First-principles data

[PET-OMat-S (machine-learned potential)] CaCdVO4 (calcium cadmium vanadium oxide) [Cm]: wavenumber of the lowest-lying optical phonon at the Brillouin zone centre (negative if imaginary) = 54.85 cm-1
[HSE06 + spin-orbit coupling] Ba3ZrSn2O9 [P-3m1], holes: Seebeck coefficient S at room temperature and doping concentration 1e+18 cm⁻³ = 733 uV/K, Seebeck coefficient S at room temperature and doping concentration 1e+19 cm⁻³ = 535 uV/K, Seebeck coefficient S at room temperature and doping concentration 1e+20 cm⁻³ = 338 uV/K, Seebeck coefficient S at room temperature and doping concentration 1e+21 cm⁻³ = 151 uV/K
[r2SCAN] YScPtCu intermetallic [Amm2]: lightness in the CIE L*a*b* color space = 77, a* = 1, colour coordinate b* = 8, CIELAB chroma = 8
[HSE06] MnCr2SnO6 (manganese chromium tin oxide) [R3], Fe dopant on a Mn site (Fe_Mn), 1 in every 4 substituted (remark: doubtful): calculated maximum gap around the Fermi energy = 2.264 eV